Calculated properties

| Crystal | Symmetry | Method | Result |
|---|---|---|---|
| Li<sub>2</sub>SeCl<sub>6</sub> | No. 1 | r²SCAN+rVV10 | conventional cell volume 201.8 Å³; number of atoms in the cell 9 |
| half-Heusler ScNiSb | - | r²SCAN+rVV10 | conventional cell volume (12 atoms) 222.5 Å³ |